{"compound": "RbV3O6(SeO3)2", "space_group": "P6_3, hexagonal", "method": "DFT-r2SCAN", "total-energy difference E(nonpolar reference) − E(polar) [meV/atom]": 522}